{"compound": "In0.25Al0.4375Ga0.3125N/Al0.75In0.25N, coherently strained to (0001)-oriented GaN", "method": "HSE06+SOC", "computed first layer's gap [eV]": 2.881, "computed second layer's gap [eV]": 3.569}